Computed values

Cu$_{2}$O$_{10}$Sr$_{3}$Tc$_{3}$ (space group P$\bar{1}$) by r²SCAN+U => crystallographic density D$_{x}$ 6.28 g/cm³, decomposition energy ΔE$_{d}$ (compound minus competing phases) 72 meV atom⁻¹
downeyite (O$_{2}$Se) by r²SCAN+rVV10 => crystallographic density D$_{x}$ 4.24 g/cm³, decomposition energy ΔE$_{d}$ (compound minus competing phases) -198 meV atom⁻¹, cohesive energy 3.55 eV per atom [experimental value: density 4.161 g/cm³ (selenolite, tetragonal, 299 K, X-ray diffraction)]
HgI$_{3}$SbZn$_{2}$ (space group Pm) by r²SCAN => crystallographic density D$_{x}$ 5.191 g/cm³, mean nearest-neighbour (NN) spacing 2.659 Å, unit-cell parameter a 7.393 Å, b lattice parameter 4.642 Å, lattice parameter c 7.774 Å, β angle of the conventional unit cell 90.96 degrees
AlInP$_{2}$ (space group Pmc2$_{1}$) by r²SCAN+rVV10 => crystallographic density D$_{x}$ 3.71 g/cm³, decomposition energy ΔE$_{d}$ (compound minus competing phases) 11 meV atom⁻¹, cohesive energy 3.90 eV per atom
AgBSSe (space group I2$_{1}$2$_{1}$2$_{1}$) by r²SCAN => crystallographic density D$_{x}$ 5.437 g/cm³, mean nearest-neighbour (NN) spacing 2.141 Å, unit-cell parameter a 5.450 Å, b lattice parameter 5.849 Å, lattice parameter c 8.803 Å, average distance from Ag to its 4 nearest neighbors 2.619 Å
amorphous Ge38As21Se41 by r²SCAN+rVV10 (remark: a learned potential made the glass) => mass density ρ$_{m}$ 4.73 g/cm³
As$_{2}$Cr (space group C2/m) by r²SCAN => crystallographic density D$_{x}$ 6.75 g/cm³
Fe$_{2}$MgO$_{24}$P$_{6}$SrTi$_{2}$ (space group R3) by r²SCAN+U => crystallographic density D$_{x}$ 3.23 g/cm³, decomposition energy ΔE$_{d}$ (compound minus competing phases) 30 meV atom⁻¹
Co$_{3}$Ir (space group Pm$\bar{3}$m) by r²SCAN => crystallographic density D$_{x}$ 12.71 g/cm³, cohesive energy 5.31 eV per atom, density of states at the Fermi level 0.80 per eV per atom
F$_{19}$O$_{5}$V$_{6}$ (space group P1) by r²SCAN+U+rVV10 => crystallographic density D$_{x}$ 3.46 g/cm³
YIr2P (space group I41/amd) by r²SCAN => crystallographic density D$_{x}$ 12.14 g/cm³, decomposition energy ΔE$_{d}$ (compound minus competing phases) -9 meV atom⁻¹, cohesive energy 6.54 eV per atom, density of states at the Fermi level 0.43 per eV per atom
In$_{3}$S$_{6}$Sc (space group C2/m) by r²SCAN+rVV10 => crystallographic density D$_{x}$ 4.37 g/cm³, decomposition energy ΔE$_{d}$ (compound minus competing phases) 42 meV atom⁻¹, cohesive energy 4.15 eV per atom